Simulation summary

| crystal | space group | case | theory | remark | result |
|---|---|---|---|---|---|
| BaSO₃ | #6 | - | r²SCAN | signs depend on the cell's orientation | r11 (electronic contribution) 0.64 pm/V; r62 (electronic contribution) -0.45 pm/V; r31 (electronic contribution) 0.28 pm/V; r53 (electronic contribution) 0.28 pm/V; r21 (electronic contribution) -0.43 pm/V; r13 (electronic contribution) -0.10 pm/V |
| In₄SbS₈ | #8 | - | r2SCAN+rVV10 | - | avg. Bader charge (In) 1.39 e; avg. Bader charge (Sb) 1.38 e; avg. Bader charge (S) -0.87 e |
| LiBi3O4Br2 | Amm2 | - | r2SCAN shifted to the HSE06 gap + SOC | - | refractive index extrapolated to infinite wavelength 2.30; high-frequency dielectric constant 5.29; 589 nm refractive index 2.42; static electronic birefringence 0.154; double refraction for 589 nm light 0.184; V-number 15 |
| K₂Ag₄S₃ | #12 | fluorine dopant on a sulfur site, site 4i at 0.35 0 0.46 | HSE | further charges may be stable | (1-/1+) transition level above the valence band 0.81 eV; (1-/1+) transition level below the conduction band 0.06 eV |